First-principles data

Within DFT (r2SCAN), bismuth copper sulfide (Bi4Cu4S9) (space group Pnma) is found to have a conduction-band density-of-states effective mass of 1.2 mₑ, an effective density of states in the conduction band at 300 K of 3.2e+19 cm⁻³, an energy distance from the lowest conduction band to the next of 0.00 eV, a mh of 0.88 mₑ, a mh* (DOS) of 2.0 mₑ and an effective DOS Nv (T = 300 K) of 6.9e+19 cm⁻³.
strontium thulium oxide (SrTm2O4) (space group Pnma) was studied in DFT (r2SCAN), where its conduction-band density-of-states effective mass equals 0.77 mₑ, its effective density of states in the conduction band at 300 K equals 1.7e+19 cm⁻³, its energy distance from the lowest conduction band to the next equals 0.41 eV, its mh equals 2.5 mₑ, its mh* (DOS) equals 2.6 mₑ and its effective DOS Nv (T = 300 K) equals 1e+20 cm⁻³.
lithium tin sulfide (Li2SnS3) (space group C2/c) was studied in DFT (r2SCAN), where its conduction-band density-of-states effective mass equals 1.2 mₑ, its effective density of states in the conduction band at 300 K equals 3.3e+19 cm⁻³, its energy distance from the lowest conduction band to the next equals 0.36 eV, its mh equals 0.96 mₑ, its mh* (DOS) equals 4.9 mₑ and its effective DOS Nv (T = 300 K) equals 2.8e+20 cm⁻³.
BaMnPoO6 (space group P312) was studied in DFT (r2SCAN), where its conduction-band density-of-states effective mass equals 1.2 mₑ, its effective density of states in the conduction band at 300 K equals 3.1e+19 cm⁻³, its energy offset of the next same-spin conduction band equals 0.61 eV, its mh equals 20 mₑ, its mh* (DOS) equals 17 mₑ and its effective DOS Nv (T = 300 K) equals 1.7e+21 cm⁻³.
C16H12N8Zn (space group C2/c) was studied in r²SCAN+rVV10, where its conduction-band density-of-states effective mass equals 15 mₑ, its effective density of states in the conduction band at 300 K equals 1.5e+21 cm⁻³, its energy distance from the lowest conduction band to the next equals 0.00 eV, its mh equals 16 mₑ, its mh* (DOS) equals 14 mₑ and its effective DOS Nv (T = 300 K) equals 1.3e+21 cm⁻³.
Within r²SCAN+rVV10, C17H16HgO2S2 (space group P21) is found to have a conduction-band density-of-states effective mass of 4.0 mₑ, an effective density of states in the conduction band at 300 K of 2e+20 cm⁻³, an energy distance from the lowest conduction band to the next of 0.25 eV, a mh of 18 mₑ, a mh* (DOS) of 13 mₑ and an effective DOS Nv (T = 300 K) of 1.1e+21 cm⁻³.
Within r²SCAN+U, indium tin molybdenum oxide (InSnMoO6) (space group P42nm) is found to have a conduction-band density-of-states effective mass of 4.4 mₑ, an effective density of states in the conduction band at 300 K of 2.3e+20 cm⁻³, an energy offset of the next same-spin conduction band of 0.27 eV, a mh of 2.6 mₑ, a mh* (DOS) of 5.1 mₑ and an effective DOS Nv (T = 300 K) of 2.9e+20 cm⁻³.
Zr(BH4)4 (space group P-43m) was studied in r²SCAN+rVV10, where its conduction-band density-of-states effective mass equals 3.7 mₑ, its effective density of states in the conduction band at 300 K equals 1.8e+20 cm⁻³, its energy distance from the lowest conduction band to the next equals 0.00 eV, its mh equals 1.7 mₑ, its mh* (DOS) equals 3.4 mₑ and its effective DOS Nv (T = 300 K) equals 1.6e+20 cm⁻³.
Within r²SCAN+rVV10, C28H22CuN8O6 (space group P-1) is found to have a conduction-band density-of-states effective mass of 15 mₑ, an effective density of states in the conduction band at 300 K of 1.5e+21 cm⁻³, an energy offset of the next same-spin conduction band of 1.24 eV, an energy separation to the opposite-spin conduction band minimum of 1.23 eV, a mh of 33 mₑ and a mh* (DOS) of 7.2 mₑ.
sodium protactinium tantalum nitride (Na2PaTaN4) (space group P2/m) was studied in DFT (r2SCAN), where its conduction-band density-of-states effective mass equals 1.2 mₑ, its effective density of states in the conduction band at 300 K equals 3.2e+19 cm⁻³, its energy distance from the lowest conduction band to the next equals 0.93 eV, its mh equals 0.64 mₑ, its mh* (DOS) equals 1.0 mₑ and its effective DOS Nv (T = 300 K) equals 2.6e+19 cm⁻³.
francium gold arsenide (Fr2AuAs) (space group Cmcm) was studied in r²SCAN+rVV10, where its conduction-band density-of-states effective mass equals 0.65 mₑ, its effective density of states in the conduction band at 300 K equals 1.3e+19 cm⁻³, its energy distance from the lowest conduction band to the next equals 0.05 eV, its mh equals 0.89 mₑ, its mh* (DOS) equals 0.93 mₑ and its effective DOS Nv (T = 300 K) equals 2.3e+19 cm⁻³.
Np2N2Se (space group P-3m1) was studied in DFT (r2SCAN), where its conduction-band density-of-states effective mass equals 5.0 mₑ, its effective density of states in the conduction band at 300 K equals 2.8e+20 cm⁻³, its energy offset of the next same-spin conduction band equals 0.27 eV, its mh equals 1.6 mₑ, its mh* (DOS) equals 3.7 mₑ and its effective DOS Nv (T = 300 K) equals 1.8e+20 cm⁻³.